DFT results

| formula | space group | method | result |
|---|---|---|---|
| MgZr(BO$_{3}$)$_{2}$ | R-3 | r2SCAN | electron Fröhlich coupling constant 5.31; conduction-band polaron binding energy 444 meV; hole Fröhlich coupling constant 5.06; hole polaron binding energy 424 meV; mean energy of the longitudinal polar phonons 78 meV |
| Hf3ZrO | Pm-3m | r2SCAN | shear modulus 77.8 GPa; Young's modulus 197 GPa; Poisson ratio 0.26; ρ 11.6 g/cm3; bulk modulus (K) 139 GPa; universal elastic anisotropy index 0.47 |